Calculated properties

[r²SCAN, harmonic, at constant volume] Cu2ZnSnSe2S2 (Fmm2): harmonic heat capacity C_V at 298 K (r2SCAN) = 186.4 J/(mol K)
[r2SCAN] LiIr3O8 (P2_1/c): ΔE_hull = 0.0 meV per atom, energy of cohesion = 4.83 eV atom⁻¹, N(E_F) = 0.39 per eV per atom, bare electronic specific heat coefficient γ = 11.0 mJ/(mol K²), theoretical density = 9.50 g/cm³, formation energy per atom including spin-orbit coupling = -1.055 eV atom⁻¹